formula; space group; method; result
Hg2Cd2MgSe5; No. 44; PBEsol; "wavenumber of the lowest-lying optical phonon at the Brillouin zone centre (negative if imaginary) 20.02 1/cm; average κL at 300 K (isotopically pure) 1.321 W/(m·K)"
AlZr2C; No. 160; PBEsol; N(E) within ~0.4 eV of EF 0.488 states/eV per atom